With PBEsol, we obtain for tetragonal NaLiAg<sub>2</sub>HfS<sub>4</sub> (P-42m, no. 111) a conventional cell volume of 216.1 Å³ and a number of formula units Z of 1.
Calculations on rhombohedral Ga<sub>3</sub>S (R-3m, no. 166) with r2SCAN+rVV10 yield a conventional cell volume (hexagonal axes, 12 atoms) of 216.5 Å³.
Calculations on InGaTe2 (P-6m2) with LDA yield a conventional cell volume of 247.9 Å³ and a number of formula units Z of 2.
Calculations on monoclinic SrMgZnCuSi<sub>2</sub> (C2/m, no. 12) with PET-OMat-S (machine-learned potential) yield a conventional cell volume of 463.0 Å³, a number of formula units Z of 4 and a volume per atom of 19.29 Å³.
Calculations on Y2ScInC (P4/mmm) with r2SCAN yield a conventional cell volume of 110.6 Å³, a number of atoms in the cell of 5 and a volume per atom of 22.12 Å³.
With PET-OMAD-S (machine-learned potential), we obtain for hexagonal TiWAlC (P6<sub>3</sub>mc, no. 186) a conventional cell volume of 105.2 Å³ and a number of atoms in the cell of 8.
With r2SCANh, we obtain for tetragonal ZnAlON (I4<sub>1</sub>md, no. 109) a conventional cell volume of 145.6 Å³ and a number of atoms in the cell of 16.
With r2SCAN, we obtain for monoclinic Al<sub>4</sub>PAs<sub>3</sub> (Cm, no. 8) a conventional cell volume of 357.3 Å³ and a number of atoms in the cell of 16.
Calculations on monoclinic Co<sub>2</sub>Ni<sub>2</sub>GeSi<sub>3</sub> (Pm, no. 6) with PBE yield a conventional cell volume (8 atoms) of 98.77 Å³.
Calculations on tetragonal BaCaPd<sub>4</sub>Bi<sub>4</sub> (I4/mmm, no. 139) with PBEsol yield a conventional cell volume of 512.5 Å³ and a number of atoms in the cell of 20.
Calculations on tetragonal SrCaZnN<sub>2</sub> (I4mm, no. 107) with optB86b-vdW yield a conventional cell volume (Z = 2) of 174.9 Å³.
Calculations on tetragonal MgCdHg<sub>2</sub>Se<sub>4</sub> (P4mm, no. 99) with PET-MAD-S 1.6 (machine-learned potential) yield a conventional cell volume of 185.1 Å³ and a number of formula units Z of 1.